Simulation summary

We ran vdW-DF2 on AgGa₂La (#166) and found that its cell volume (hexagonal axes, 12 atoms) is 301.3 Å³.
We ran DFT (r2SCAN) on CsLiSnBr5Cl (P1) and found that its cell volume (9 atoms) is 333.6 Å³.
We ran DFT (LDA) on NWZr (#8) and found that its cell volume (Z = 6) is 239.8 Å³.
We ran DFT (r2SCAN) on AlO₆TaTi (#102) and found that its cell volume is 185.6 Å³ and its number of formula units Z is 2.
When Ni₃V (#59) is calculated with DFT (LDA), the cell volume is 83.46 Å³, the number of formula units Z is 2 and the volume per atom is 10.43 Å³.
When CSb₃ (#51) is calculated with r2SCAN+rVV10, the cell volume is 453.9 Å³ and the number of atoms in the cell is 16.
We ran DFT-PBEsol on Ge₂Se₈SiSn (#81) and found that its cell volume is 329.9 Å³ and its number of formula units Z is 1.
We ran mBEEF on Nb3Au2 (I4/mmm) and found that its cell volume (Z = 2) is 172.1 Å³.
When Co₂Mo₂Nb₃ (#166) is calculated with hybrid DFT (HSE06), the cell volume (hexagonal axes, Z = 3) is 326.6 Å³.
When Ag₂AlGaS₂Se₂ (#5) is calculated with DFT (r2SCAN), the cell volume is 367.2 Å³ and the number of atoms in the cell is 16.
When B₃N₂P (#156) is calculated with BEEF-vdW, the cell volume is 46.90 Å³ and the number of formula units Z is 1.
When rock-salt zinc telluride (#225) is calculated with WC, the cell volume (Z = 4) is 180.0 Å³.
When magnesium tantalate (#150) is calculated with DFT (r2SCAN), the cell volume (27 atoms) is 297.0 Å³ and the volume per atom is 11.00 Å³.
We ran DFT-PBEsol on AsBe₃P (#25) and found that its cell volume (5 atoms) is 68.76 Å³ and its volume per atom is 13.75 Å³.
When MgCd3Te4 (Pmn21) is calculated with DFT (r2SCAN), the cell volume is 558.6 Å³ and the number of atoms in the cell is 16.
When Co₄NiSc (#216) is calculated with DFT (r2SCAN), the cell volume (24 atoms) is 299.5 Å³.